DFT results

Crystal  Space group  Case  Theory  Remark  Result
AlGaSe₄Y₆  C2/m  +1.5% biaxial strain in the (001) plane  r2SCAN  -  N(E) within ~0.4 eV of E_F 0.244 states/eV per atom; energy relative to the unstrained structure 3.974 meV per atom; average in-plane stress (σ_xx + σ_yy)/2 (tensile > 0) 1.657 GPa
CoHfInNi  F-43m  point defect Pd_Ni, 1 in 8  PBEsol  -  N(E) within ~0.4 eV of E_F 0.800 states/eV per atom; spin polarization near E_F -5.95 %; net spin magnetisation per cell 2.828 μ_B; maximum site-projected spin moment 0.429 μ_B
Co₂Nb₃Rh  Cm  at 3 GPa  optPBE-vdW  -  N(E) within ~0.4 eV of E_F 1.114 states/eV per atom
O₁₀Pb₄V₃  I4/mmm  -  PBEsol  -  N(E) within ~0.4 eV of E_F 0.340 states/eV per atom; spin polarization near E_F 21.80 %; maximum site-projected spin moment 0.439 μ_B
CuW₅  Cmmm  -  HSE06  -  N(E) within ~0.4 eV of E_F 0.555 states/eV per atom
TiPtSe3Te  P3m1  neutral Se vacancy (site 1 of 3), 24-atom cell  vdW-DF  doubtful: the average over energy may be far from the value at the Fermi level itself, and can even change the other way  N(E) within ~0.4 eV of E_F 0.492 states/eV per atom
La₄Mg₃  P2/m  -  PBEsol  -  N(E) within ~0.4 eV of E_F 1.385 states/eV per atom
Cr4Fe2AlGa  Pmmn  -2% biaxial strain in the (010) plane  MS-PBEl  -  N(E) within ~0.4 eV of E_F 0.691 states/eV per atom
Ti8LiPdZn2  I4/mmm  -  HSE06  -  N(E) within ~0.4 eV of E_F 0.503 states/eV per atom
In₅Pt₂Ti₄  P2/m  on the lattice of Hf4Pt2In5  MS0  -  N(E) within ~0.4 eV of E_F 0.744 states/eV per atom
NiSc₆Zn₅  Immm  -  PBEsol  -  N(E) within ~0.4 eV of E_F 0.803 states/eV per atom
Ag₁₂Al₃In  P4/mmm  point defect Nᵢ⁰, 32-atom cell  SG4  -  N(E) within ~0.4 eV of E_F 0.301 states/eV per atom
FeMnNiPt  Pmmm  at 3 GPa  BLYP  -  N(E) within ~0.4 eV of E_F 0.867 states/eV per atom; maximum site-projected spin moment 3.166 μ_B
B₃Ti₂  C2/c  point defect Al_B (site 3 of 3), 1 in 30  HSE06  -  N(E) within ~0.4 eV of E_F 0.219 states/eV per atom
C₄MoTi₄W  Pm  -  r2SCAN  -  N(E) within ~0.4 eV of E_F 0.328 states/eV per atom; highest Gamma-point phonon wavenumber of the calculated cell 711.0 cm⁻¹; formation energy referenced to the R3m phases of Ti₂WC₂ and Ti₂MoC₂ -0.743 meV per atom
Pt₃S₃Se₇Ti₂  P3m1  at 3 GPa  HSE06+D3(BJ)  -  N(E) within ~0.4 eV of E_F 0.141 states/eV per atom